Crystal	Space group	System	Theory	Result
UHBr2	R3m	-	r2SCAN+rVV10	first-neighbor distance r(U–H) 2.29 Å; first-neighbor distance r(U–Br) 3.02 Å
TaTe3	Cmcm	-	r2SCAN+rVV10	mean imaginary dielectric constant ε₂ due to interband transitions at wavelengths of 800 to 2500 nm 14
CsCO2N5	C2/c	-	r²SCAN	E_form -0.15 eV atom⁻¹
Ti3AlN	Cmcm	(010) surface, ending in half a plane of Al over 2 Ti	r²SCAN	half the trace of the surface stress tensor (tensile positive) 3.2 N/m